Calculated properties

1. Ti2CrNi [P4/mmm]: r2SCAN hull distance 36 meV atom⁻¹, E_coh 4.55 eV/atom, electronic density of states at the Fermi level N(EF) 0.85 per eV per atom, γ_band 7.96 mJ/(mol K²), volumetric mass density 6.25 g/cm3
2. Cu₂Pt₇Sr₃ [R3̄m]: r2SCAN hull distance 2 meV atom⁻¹, E_coh 5.18 eV/atom, electronic density of states at the Fermi level N(EF) 0.49 per eV per atom, γ_band 13.8 mJ/(mol K²), volumetric mass density 13.01 g/cm3, SOC-corrected formation energy -0.735 eV/atom
3. Y3Sc3IrGe2 [Amm2]: r2SCAN hull distance 0.0 meV atom⁻¹, E_coh 5.23 eV/atom, electronic density of states at the Fermi level N(EF) 0.48 per eV per atom, γ_band 10.17 mJ/(mol K²), volumetric mass density 5.97 g/cm3, SOC-corrected formation energy -0.865 eV/atom
4. CoVGe [F4̄3m]: r2SCAN constant-volume heat capacity at 50 K 7.8 J/(mol K), constant-volume heat capacity at 100 K 31.5 J/(mol K), constant-volume heat capacity at 200 K 57.9 J/(mol K), constant-volume heat capacity at 298 K 66.6 J/(mol K), constant-volume heat capacity at 600 K 72.6 J/(mol K), constant-volume heat capacity at 1000 K 74.1 J/(mol K)
5. Mo₂WTa [Imm2]: r2SCAN hull distance 17 meV atom⁻¹, E_coh 6.92 eV/atom, electronic density of states at the Fermi level N(EF) 0.39 per eV per atom, γ_band 3.72 mJ/(mol K²), volumetric mass density 14.27 g/cm3, SOC-corrected formation energy -0.126 eV/atom
6. Ga₉Y₂Ca [P4/mmm]: r2SCAN hull distance 113 meV atom⁻¹, E_coh 3.44 eV/atom, electronic density of states at the Fermi level N(EF) 0.46 per eV per atom, γ_band 13.0 mJ/(mol K²), volumetric mass density 6.05 g/cm3
7. Zr3BP [Cmcm]: r2SCAN hull distance 68 meV atom⁻¹, E_coh 6.32 eV/atom, electronic density of states at the Fermi level N(EF) 0.63 per eV per atom, γ_band 7.40 mJ/(mol K²), volumetric mass density 5.99 g/cm3
8. Zn₄Co₅ [I4/mmm]: r2SCAN hull distance 98 meV atom⁻¹, E_coh 3.23 eV/atom, electronic density of states at the Fermi level N(EF) 0.58 per eV per atom, γ_band 12.24 mJ/(mol K²), volumetric mass density 8.53 g/cm3
9. GdWO4Br [P-1]: r2SCAN vib. entropy (50 K) 28.0 J/(mol K), vib. entropy (100 K) 72.1 J/(mol K), vib. entropy (200 K) 143.5 J/(mol K), vib. entropy (298 K) 196.0 J/(mol K), vib. entropy (600 K) 301.7 J/(mol K), vib. entropy (1000 K) 386.4 J/(mol K)
10. RuSb [Pnma]: r2SCAN constant-volume heat capacity at 50 K 15.4 J/(mol K), constant-volume heat capacity at 100 K 33.8 J/(mol K), constant-volume heat capacity at 200 K 44.8 J/(mol K), constant-volume heat capacity at 298 K 47.4 J/(mol K), constant-volume heat capacity at 600 K 49.2 J/(mol K), constant-volume heat capacity at 1000 K 49.6 J/(mol K)
11. PbBa₅I₄ [I4/m]: r2SCAN+rVV10 hull distance 0.0 meV atom⁻¹, E_coh 3.52 eV/atom, electronic density of states at the Fermi level N(EF) 0.44 per eV per atom, γ_band 10.4 mJ/(mol K²), volumetric mass density 5.37 g/cm3, SOC-corrected formation energy -1.509 eV/atom
12. ZnLa₃Si₃ [Imm2]: r2SCAN hull distance 17 meV atom⁻¹, E_coh 4.65 eV/atom, electronic density of states at the Fermi level N(EF) 0.43 per eV per atom, γ_band 7.14 mJ/(mol K²), volumetric mass density 5.48 g/cm3
13. amorphous SbTe (atomic ratio Sb:Te = 25:75): r2SCAN+rVV10 (remark: a learned potential made the glass) S_vib(300 K) 6.19 k_B per atom, ZPE 16.1 meV atom⁻¹
14. NiZr₂P₂ [P6₃/mmc]: PBEsol+DMFT electronic specific heat coefficient 1.595 mJ/(mol K²)
15. NiSbSe [Pmn21]: PBEsol+DMFT electronic specific heat coefficient 5.976 mJ/(mol K²)
16. Mo₂V₃ [I4/mmm]: PBEsol+DMFT electronic specific heat coefficient 14.785 mJ/(mol K²)
17. MgZrIrGa [F-43m]: PBEsol lowest optical-branch frequency at the BZ center (negative for an imaginary mode) 137.1 cm⁻¹, directionally averaged linear coefficient of thermal expansion (CTE) at room temperature 10.37 ppm/°C, Grüneisen constant γ at room temperature 1.980, molar heat capacity at constant pressure and 300 K 94.20 J/(mol K), entropy at 298.15 K 127.92 J/(mol K), optical birefringence (extraordinary minus ordinary) 0.000
18. GdLuHg2 [P4/mmm]: r2SCAN hull distance 0.0 meV atom⁻¹, E_coh 2.86 eV/atom, electronic density of states at the Fermi level N(EF) 0.75 per eV per atom, γ_band 7.04 mJ/(mol K²), volumetric mass density 12.27 g/cm3, SOC-corrected formation energy -0.604 eV/atom
19. SnBeAg₂Se₄ [I4̄2m]: r2SCAN+rVV10 vib. entropy (50 K) 63.2 J/(mol K), vib. entropy (100 K) 136.8 J/(mol K), vib. entropy (200 K) 244.0 J/(mol K), vib. entropy (298 K) 316.0 J/(mol K), vib. entropy (600 K) 449.6 J/(mol K), vib. entropy (1000 K) 550.4 J/(mol K)
20. Li4UO5 [I4/m]: r2SCAN, harmonic band-edge frequency ratio f_upper/f_lower of the first phononic bandgap calculated with r2SCAN (1 if no gap exists) 1, zero-point energy (r2SCAN) 62.6 meV atom⁻¹, vibrational entropy S_vib at 298 K (r2SCAN) 192 J/(mol K)
21. Bi₃Ca₄ [I4̄3d]: r2SCAN+rVV10, quasi-harmonic to first order, at constant pressure, with the electrons' part, if any r2SCAN-calculated heat capacity Cp at room temperature 177.1 J/(mol K)
22. MoAl2 [P6422]: PBEsol+DMFT electronic specific heat coefficient 4.464 mJ/(mol K²)
23. Ru₂Ta₃ [R3̄m]: r2SCAN, harmonic, at constant volume lattice specific heat at 298 K in the harmonic approximation (r2SCAN) 119.5 J/(mol K)
24. amorphous FeP (atomic ratio Fe:P = 80:20): r2SCAN (remark: a learned potential made the glass) S_vib(300 K) 3.40 k_B per atom, ZPE 39.8 meV atom⁻¹
25. LaMg2Zn [F-43m]: r2SCAN hull distance 32 meV atom⁻¹, E_coh 2.42 eV/atom, electronic density of states at the Fermi level N(EF) 0.44 per eV per atom, γ_band 4.12 mJ/(mol K²), volumetric mass density 4.39 g/cm3
26. Sc₂Ca₂Si₂O [I4/mmm]: r2SCAN vib. entropy (50 K) 8.4 J/(mol K), vib. entropy (100 K) 43.4 J/(mol K), vib. entropy (200 K) 121.1 J/(mol K), vib. entropy (298 K) 179.9 J/(mol K), vib. entropy (600 K) 294.0 J/(mol K), vib. entropy (1000 K) 381.5 J/(mol K)
27. amorphous Si53Ca23B16Y8 oxynitride with 39% N: r2SCAN+rVV10 (remark: a learned potential made the glass) S_vib(300 K) 1.78 k_B per atom, ZPE 98.1 meV atom⁻¹
28. Ga₂In₂P₃As [Cmm2]: PET-OMAD-S (machine-learned potential) lowest optical-branch frequency at the BZ center (negative for an imaginary mode) 57.81 cm⁻¹, directionally averaged linear coefficient of thermal expansion (CTE) at room temperature 4.467 ppm/°C, Grüneisen constant γ at room temperature 0.559, molar heat capacity at constant pressure and 300 K 182.00 J/(mol K), entropy at 298.15 K 255.84 J/(mol K)
29. Hf₅Mg₃ [Pmm2]: r2SCAN hull distance 69 meV atom⁻¹, E_coh 4.55 eV/atom, electronic density of states at the Fermi level N(EF) 0.65 per eV per atom, γ_band 12.24 mJ/(mol K²), volumetric mass density 9.02 g/cm3, SOC-corrected formation energy 0.064 eV/atom
30. Rh4AuAl5 [P4/mmm]: r2SCAN hull distance 34 meV atom⁻¹, E_coh 5.30 eV/atom, electronic density of states at the Fermi level N(EF) 0.25 per eV per atom, γ_band 5.9 mJ/(mol K²), volumetric mass density 8.96 g/cm3, SOC-corrected formation energy -0.983 eV/atom
31. monoclinic Ga₂S₃: r2SCAN lowest optical-branch frequency at the BZ center (negative for an imaginary mode) 76.95 cm⁻¹, directionally averaged linear coefficient of thermal expansion (CTE) at room temperature 9.070 ppm/°C, Grüneisen constant γ at room temperature 0.601, molar heat capacity at constant pressure and 300 K 111.05 J/(mol K), entropy at 298.15 K 139.75 J/(mol K) [lab value: heat capacity = 25 cal/(mol K) (298 K), standard entropy = 33.4 cal/(mol K) (298 K)]
32. Ni₂Co [Cm]: r2SCAN hull distance 34 meV atom⁻¹, E_coh 4.66 eV/atom, electronic density of states at the Fermi level N(EF) 1.07 per eV per atom, γ_band 7.56 mJ/(mol K²), volumetric mass density 9.23 g/cm3